Task: estimate the DFT (r2SCAN) result for intermetallic Rh4Ir2Pd in R-3m.
Answer: energy above hull (E_hull) 28 meV per atom, cohesive energy (E_coh) 5.72 eV per atom, N(E_F) 1.25 per eV per atom, bare Sommerfeld coefficient 20.58 mJ/(mol K²), D_calc 15.27 g/cc and energy of formation including the spin-orbit interaction -0.001 eV per atom

Task: estimate the DFT (r2SCAN) result for intermetallic CoNi4Zn3 in P4/mmm.
Answer: energy above hull (E_hull) 33 meV per atom, cohesive energy (E_coh) 3.63 eV per atom, N(E_F) 0.47 per eV per atom, bare Sommerfeld coefficient 8.88 mJ/(mol K²) and D_calc 8.95 g/cc

Q: What does DFT (r2SCAN) give for AgAu14Ge in Amm2?
A: The energy above hull (E_hull) is 46 meV per atom, the cohesive energy (E_coh) is 3.39 eV per atom, the N(E_F) is 0.36 per eV per atom, the bare Sommerfeld coefficient is 13.4 mJ/(mol K²), the D_calc is 17.37 g/cc and the energy of formation including the spin-orbit interaction is 0.032 eV per atom.

Q: What does DFT (r2SCAN) give for lanthanum nickel carbide (La2Ni5C3) in P4/mbm?
A: The energy above hull (E_hull) is 0.0 meV per atom, the cohesive energy (E_coh) is 5.72 eV per atom, the N(E_F) is 0.23 per eV per atom, the bare Sommerfeld coefficient is 5.5 mJ/(mol K²) and the D_calc is 7.32 g/cc.